DFT results

HSE06+SOC predicts that valence-band holes in RuBa₂H₆ (space group Fm3̄m) (remark: The holes are so heavy that they may hop rather than move in bands, which the calculation assumes) has a highest power factor over relaxation time (300 K) of 8.1 ×10¹⁰ W/(m K² s), a highest power factor over relaxation time (600 K) of 14 ×10¹⁰ W/(m K² s) and a highest power factor over relaxation time (900 K) of 15 ×10¹⁰ W/(m K² s).